Computed values

crystal & space group & theory & result \\
\hline
AgAlZr2 & Cmmm & HSE06 hybrid DFT & cell volume V 155.1 Å³; number of atoms in the cell 8; volume per atom 19.39 Å³ \\
CsMgZnBiSe & C2221 & r2SCAN meta-GGA & cell volume V 640.2 Å³; number of formula units Z 4 \\